According to r2SCAN with HSE06 band edges, Hᵢ in B-Nb₂O₅ (under the most favorable growth conditions for the defect) (remark: further charges may be stable) has a formation energy E_f of the defect with charge +1 for a Fermi level at the top of the valence band of -2.53 eV and a formation energy E_f of the defect with charge 0 for a Fermi level at the top of the valence band of 1.10 eV.
According to r2SCAN with HSE06 band edges, Li(Mg) in LiNbO3-type MgTiO₃ (under the most favorable growth conditions for the defect) has a formation energy E_f of the defect with charge 0 for a Fermi level at the top of the valence band of 2.14 eV and a formation energy E_f of the defect with charge -1 for a Fermi level at the top of the valence band of 3.07 eV.
At the r2SCAN+rVV10 with HSE06 band edges level, F(O) in orthorhombic GeO (No. 29) (under the most favorable growth conditions for the defect) shows a formation energy E_f of the defect with charge +1 for a Fermi level at the top of the valence band of -0.10 eV and a formation energy E_f of the defect with charge -1 for a Fermi level at the top of the valence band of 2.91 eV.
According to r2SCAN+rVV10 with HSE06 band edges, Al vacancy in LiAlTe2 (I-42d) (in the growth that favours it most) has a formation energy E_f of the defect with charge +2 for a Fermi level at the top of the valence band of 1.34 eV, a formation energy E_f of the defect with charge +1 for a Fermi level at the top of the valence band of 1.37 eV, a formation energy E_f of the defect with charge -2 for a Fermi level at the top of the valence band of 4.80 eV and a formation energy E_f of the defect with charge -3 for a Fermi level at the top of the valence band of 7.06 eV.
According to r2SCAN with HSE06 band edges, F(S) in monoclinic Cu₂ZnIn₂S₅ (No. 8) (2a (0.5, 0, 0.77), allowed μi giving the lowest defect ΔHf) has a formation energy E_f of the defect with charge +1 for a Fermi level at the top of the valence band of 0.32 eV, a formation energy E_f of the defect with charge 0 for a Fermi level at the top of the valence band of 1.46 eV and a formation energy E_f of the defect with charge -1 for a Fermi level at the top of the valence band of 2.77 eV.
At the r2SCAN+rVV10 with HSE06 band edges level, V(Sc) in trigonal AgScP₂S₆ (No. 163) (under the most favorable growth conditions for the defect) (remark: further charges may be stable) shows a formation energy E_f of the defect with charge +1 for a Fermi level at the top of the valence band of 2.94 eV, a formation energy E_f of the defect with charge -1 for a Fermi level at the top of the valence band of 2.61 eV, a formation energy E_f of the defect with charge -2 for a Fermi level at the top of the valence band of 4.10 eV and a formation energy E_f of the defect with charge -3 for a Fermi level at the top of the valence band of 6.19 eV.
According to r2SCAN with HSE06 band edges, Mg on In's site in InAlN2 (I-42d) (in equilibrium with the phases into which the crystal would decompose) (remark: further charges may be stable) has a formation energy E_f of the defect with charge +1 for a Fermi level at the top of the valence band of 2.40 eV, a formation energy E_f of the defect with charge 0 for a Fermi level at the top of the valence band of 1.77 eV and a formation energy E_f of the defect with charge -1 for a Fermi level at the top of the valence band of 2.36 eV.
At the r2SCAN with HSE06 band edges level, Sr on Ag's site in AgGaS2 (Pna21) (in the growth that favours it most) shows a formation energy E_f of the defect with charge +1 for a Fermi level at the top of the valence band of 0.03 eV, a formation energy E_f of the defect with charge 0 for a Fermi level at the top of the valence band of 2.38 eV and a formation energy E_f of the defect with charge -1 for a Fermi level at the top of the valence band of 5.17 eV.
At the r2SCAN with HSE06 band edges level, Sᵢ in alpha-AgSbS₂ (No. 15) (under the most favorable growth conditions for the defect) shows a formation energy E_f of the defect with charge +2 for a Fermi level at the top of the valence band of 0.05 eV, a formation energy E_f of the defect with charge 0 for a Fermi level at the top of the valence band of 0.90 eV, a formation energy E_f of the defect with charge -1 for a Fermi level at the top of the valence band of 2.68 eV and a formation energy E_f of the defect with charge -2 for a Fermi level at the top of the valence band of 3.97 eV.
According to r2SCAN+rVV10 with HSE06 band edges, N on Se's site in Ba5Se4S (Immm) (site 4j at 0.5 0 0.1, in the growth that favours it most) has a formation energy E_f of the defect with charge +1 for a Fermi level at the top of the valence band of 1.00 eV, a formation energy E_f of the defect with charge 0 for a Fermi level at the top of the valence band of 1.71 eV and a formation energy E_f of the defect with charge -1 for a Fermi level at the top of the valence band of 3.44 eV.
According to r2SCAN with HSE06 band edges, F(S) in monoclinic Cu₂Al₂TeS₃ (No. 5) (4c position, (x, y, z) = (0.25, 0.28, 0.74), growth chemical potentials minimizing the defect's E_form) has a formation energy E_f of the defect with charge +1 for a Fermi level at the top of the valence band of 0.55 eV, a formation energy E_f of the defect with charge 0 for a Fermi level at the top of the valence band of 2.48 eV and a formation energy E_f of the defect with charge -1 for a Fermi level at the top of the valence band of 4.20 eV.
At the r2SCAN with HSE06 band edges level, V(O) in triclinic Ca₂TiSnSi₂O₁₀ (No. 2) (2i site, fractional coordinates 0.27, 0.39, 0.6, growth regime where this defect forms most readily) (remark: further charges may be stable) shows a formation energy E_f of the defect with charge +2 for a Fermi level at the top of the valence band of -4.69 eV, a formation energy E_f of the defect with charge +1 for a Fermi level at the top of the valence band of -0.73 eV and a formation energy E_f of the defect with charge 0 for a Fermi level at the top of the valence band of 2.51 eV.
At the r2SCAN with HSE06 band edges level, Hᵢ in normal spinel Mg₂TiO₄ (under the most favorable growth conditions for the defect) shows a formation energy E_f of the defect with charge +1 for a Fermi level at the top of the valence band of -1.76 eV, a formation energy E_f of the defect with charge 0 for a Fermi level at the top of the valence band of 3.03 eV and a formation energy E_f of the defect with charge -1 for a Fermi level at the top of the valence band of 6.84 eV.
At the r2SCAN with HSE06 band edges level, Al(N) in 2H-AlN (under the most favorable growth conditions for the defect) shows a formation energy E_f of the defect with charge +4 for a Fermi level at the top of the valence band of -3.09 eV, a formation energy E_f of the defect with charge +3 for a Fermi level at the top of the valence band of -0.29 eV, a formation energy E_f of the defect with charge +1 for a Fermi level at the top of the valence band of 5.25 eV, a formation energy E_f of the defect with charge 0 for a Fermi level at the top of the valence band of 8.95 eV, a formation energy E_f of the defect with charge -1 for a Fermi level at the top of the valence band of 13.11 eV and a formation energy E_f of the defect with charge -2 for a Fermi level at the top of the valence band of 17.91 eV.
According to r2SCAN with HSE06 band edges, N(S) in marrite (AgPbAsS₃) (Wyckoff 4e, fractional coordinates (0.38, 0.72, 0.64), defect formation energy minimized over allowed chemical potentials) has a formation energy E_f of the defect with charge +1 for a Fermi level at the top of the valence band of 3.12 eV, a formation energy E_f of the defect with charge 0 for a Fermi level at the top of the valence band of 3.34 eV and a formation energy E_f of the defect with charge -1 for a Fermi level at the top of the valence band of 3.76 eV.
At the r2SCAN with HSE06 band edges level, Cu(Ti) in rutile TiO₂ (No. 136) (under the most favorable growth conditions for the defect) (remark: further charges may be stable) shows a formation energy E_f of the defect with charge -1 for a Fermi level at the top of the valence band of 3.08 eV, a formation energy E_f of the defect with charge -2 for a Fermi level at the top of the valence band of 4.45 eV and a formation energy E_f of the defect with charge -3 for a Fermi level at the top of the valence band of 6.84 eV.